## Nb(110) bonded to Ta-terminated Ta$_{2}$N(0001) (ε-Fe2N type)
r²SCAN+rVV10 results
separation work: 5.52 J/m2
interfacial work of adhesion (bounded above by 2γ of the metal): 4.96 J/m2
contact angle (CA): 0 degrees
equilibrium interfacial distance d$_{0}$: 2.35 Å

## Pnma Ru2Si(010) on Fd-3m MgSc2S4(110)
r²SCAN+rVV10 results
remark: this method failed a lab check: work of separation
ideal work of separation (W$_{sep}$): 1.63 J/m2

## SrAgP(10$\bar{1}$4) (P6$_{3}$/mmc) grown on SrBi$_{2}$O$_{4}$(100) (C2/m)
r²SCAN+rVV10 results
ideal work of separation (W$_{sep}$): 0.464 J/m2
shortest interatomic distance across the interface: 2.59 Å
interfacial dipole: 0.580 eV

## MgTi$_{2}$O$_{5}$(110) (Cmcm) grown on BaTe(100) (Fm$\bar{3}$m)
r²SCAN+rVV10 results
ideal work of separation (W$_{sep}$): 0.836 J/m2
shortest interatomic distance across the interface: 2.60 Å
interfacial dipole: 0.0581 eV

## InSe(0001) (P6$_{3}$/mmc) grown on CaF$_{2}$(111) (Fm$\bar{3}$m)
r²SCAN+rVV10 results
ideal work of separation (W$_{sep}$): 0.300 J/m2
shortest interatomic distance across the interface: 3.39 Å
interfacial dipole: -0.0447 eV

## Fm-3m NbN(100) on F-43m HoNiSb(100)
r²SCAN+rVV10 results
remark: this method failed a lab check: work of separation
ideal work of separation (W$_{sep}$): 1.86 J/m2

## AgInS$_{2}$(101) (I$\bar{4}$2d) grown on ZnSiAs$_{2}$(101) (I$\bar{4}$2d), coincidence cell 2
r²SCAN+rVV10 results
ideal work of adhesion: 0.85 J/m2
shortest interatomic distance across the interface: 2.31 Å
interfacial dipole: 0.72 eV

## CaF$_{2}$(111) (Fm$\bar{3}$m) grown on ZrMo$_{2}$O$_{8}$(20$\bar{1}$) (C2/c)
r²SCAN+rVV10 results
ideal work of separation (W$_{sep}$): 0.908 J/m2
shortest interatomic distance across the interface: 2.07 Å
interfacial dipole: -1.18 eV

## P-62m Pd2Si(11-21) on Pnnm CuSe2(010)
r²SCAN+rVV10 results
ideal work of separation (W$_{sep}$): 1.06 J/m2
shortest interatomic distance across the interface: 2.30 Å
contact potential difference Φ(Pd$_{2}$Si) − Φ(CuSe$_{2}$): -0.11 eV

## HoAs(100) (Fm$\bar{3}$m) grown on P(010) (Cmce)
r²SCAN+rVV10 results
remark: this method failed a lab check: work of separation
ideal work of separation (W$_{sep}$): 0.55 J/m2

## Nb(110) (Im$\bar{3}$m) grown on Al$_{2}$O$_{3}$(100) (C2/m)
r²SCAN+rVV10 results
remark: this method failed a lab check: work of separation
ideal work of separation (W$_{sep}$): 1.37 J/m2

## YVO$_{4}$(100) (I4$_{1}$/amd) grown on Ar(111) (Fm$\bar{3}$m)
r²SCAN+rVV10 results
ideal work of separation (W$_{sep}$): 0.12 J/m2
shortest interatomic distance across the interface: 3.38 Å
interfacial dipole: 0.06 eV

## Ba$_{3}$As$_{2}$O$_{8}$(01$\bar{1}$2) (R$\bar{3}$m) grown on CaZrO$_{3}$(001) (Pnma)
r²SCAN+rVV10 results
ideal work of separation (W$_{sep}$): 1.23 J/m2
shortest interatomic distance across the interface: 2.35 Å
interfacial dipole: -0.692 eV

## Fm-3m Ag(111) on Aea2 Si2CN4(100)
r²SCAN+rVV10 results
remark: this method failed a lab check: work of separation
ideal work of separation (W$_{sep}$): 0.90 J/m2

## Amm2 KNbO3(010) on Pnma YScO3(001)
r²SCAN+rVV10 results
ideal work of separation (W$_{sep}$): 2.57 J/m2
shortest interatomic distance across the interface: 2.06 Å
interfacial dipole: 0.380 eV

## ZnSe(110) (F$\bar{4}$3m) grown on Sb$_{2}$Se$_{3}$(100) (Pnma)
r²SCAN+rVV10 results
ideal work of separation (W$_{sep}$): 0.285 J/m2
shortest interatomic distance across the interface: 2.64 Å
interfacial dipole: 0.834 eV

## PbTiO$_{3}$(100) (P4mm) grown on MgTe(11$\bar{2}$0) (P6$_{3}$mc)
r²SCAN+rVV10 results
ideal work of separation (W$_{sep}$): 0.82 J/m2
shortest interatomic distance across the interface: 2.06 Å
interfacial dipole: -1.73 eV

## Pa-3 MgSe2(100) on F-43m GaN(100)
r²SCAN+rVV10 results
ideal work of separation (W$_{sep}$): 2.59 J/m2
shortest interatomic distance across the interface: 2.06 Å
interfacial dipole: -1.61 eV

## RbI(100) (Fm$\bar{3}$m) grown on Sr$_{4}$As$_{2}$O(001) (I4/mmm)
r²SCAN+rVV10 results
ideal work of separation (W$_{sep}$): 0.269 J/m2
shortest interatomic distance across the interface: 3.43 Å
interfacial dipole: -0.340 eV

## MgSe(100) (Fm$\bar{3}$m) grown on MgAs$_{4}$(103) (P4$_{1}$2$_{1}$2), coincidence cell 3
r²SCAN+rVV10 results
ideal work of separation (W$_{sep}$): 0.452 J/m2
shortest interatomic distance across the interface: 2.42 Å
interfacial dipole: -0.814 eV

## I4/m Ta4N5(100) on P63/mmc Mg(10-10)
r²SCAN+rVV10 results
ideal work of separation (W$_{sep}$): 1.93 J/m2
shortest interatomic distance across the interface: 2.11 Å
contact potential difference Φ(Ta$_{4}$N$_{5}$) − Φ(Mg): 0.64 eV

## Cr$_{2}$AlC(0001) (P6$_{3}$/mmc) grown on BaO$_{2}$(001) (I4/mmm)
r²SCAN+rVV10 results
remark: this method failed a lab check: work of separation
ideal work of separation (W$_{sep}$): 4.63 J/m2

## Bi$_{2}$Se$_{3}$(0001) (R$\bar{3}$m) grown on As$_{2}$Te$_{3}$(001) (C2/m)
r²SCAN+rVV10 results
ideal work of separation (W$_{sep}$): 0.276 J/m2
shortest interatomic distance across the interface: 3.26 Å
interfacial dipole: 0.00290 eV

## Gd$_{3}$GaO$_{6}$(110) (Cmc2$_{1}$) grown on Si$_{2}$N$_{2}$O(110) (Cmc2$_{1}$)
r²SCAN+rVV10 results
ideal work of separation (W$_{sep}$): 2.25 J/m2
shortest interatomic distance across the interface: 1.59 Å
interfacial dipole: -2.24 eV

## MgO(100) (Fm$\bar{3}$m) grown on ErAuSn(100) (F$\bar{4}$3m)
r²SCAN+rVV10 results
ideal work of separation (W$_{sep}$): 0.59 J/m2
shortest interatomic distance across the interface: 2.41 Å
interfacial dipole: -0.96 eV

## Cu$_{2}$CdGeS$_{4}$(010) (Pmn2$_{1}$) grown on Bi$_{2}$Te$_{2}$Se(0001) (R$\bar{3}$m)
r²SCAN+rVV10 results
ideal work of separation (W$_{sep}$): 0.27 J/m2
shortest interatomic distance across the interface: 3.48 Å
interfacial dipole: 0.06 eV

## InGaSb$_{2}$(100) (P$\bar{4}$m2) [zincblende (110)] grown on Bi$_{2}$SiO$_{5}$(110) (Cmc2$_{1}$)
r²SCAN+rVV10 results
ideal work of separation (W$_{sep}$): 0.53 J/m2
shortest interatomic distance across the interface: 2.09 Å
interfacial dipole: 1.56 eV

## GaSb(110) (F$\bar{4}$3m) grown on MnO$_{2}$(110) (P4$_{2}$/mnm)
r²SCAN+rVV10 results
ideal work of separation (W$_{sep}$): 1.62 J/m2
shortest interatomic distance across the interface: 1.87 Å
interfacial dipole: -2.57 eV

## Pnnm Pd2B(101) on I4/mmm ZrH2(101)
r²SCAN+rVV10 results
ideal work of separation (W$_{sep}$): 2.69 J/m2
shortest interatomic distance across the interface: 2.06 Å
contact potential difference Φ(Pd$_{2}$B) − Φ(ZrH$_{2}$): 1.40 eV

## NiSb(10$\bar{1}$0) (P6$_{3}$/mmc) grown on TiSi(110) (Pnma), coincidence cell 2
r²SCAN+rVV10 results
ideal work of separation (W$_{sep}$): 2.03 J/m2
shortest interatomic distance across the interface: 2.35 Å
contact potential difference Φ(NiSb) − Φ(TiSi): 0.277 eV

## P42/nmc Nb4O5(100) on P-4m2 AlGaAs2(100) [zincblende (110)]
r²SCAN+rVV10 results
remark: this method failed a lab check: work of separation
ideal work of separation (W$_{sep}$): 2.52 J/m2

## Fm-3m SrO(100) on P41212 MgAs4(100)
r²SCAN+rVV10 results
ideal work of separation (W$_{sep}$): 0.656 J/m2
shortest interatomic distance across the interface: 1.93 Å
interfacial dipole: -1.94 eV